Calculated properties

| Crystal | Space group | Method | Intraband plasma frequency Ω_p [eV] | Root-mean-square Fermi velocity [×10⁶ m/s] | ħω_ln [meV] | Coupling-weighted RMS phonon energy [meV] | EPC constant λ × second moment of the phonon energy ⟨ω²⟩ [meV²] | Median phonon energy weighted by α²F(ω)/ω [meV] |
|---|---|---|---|---|---|---|---|---|
| V4Al3 | I4/mmm | DFT-r2SCAN | 4.0 | 0.41 | 28 | 30 | 280 | 30 |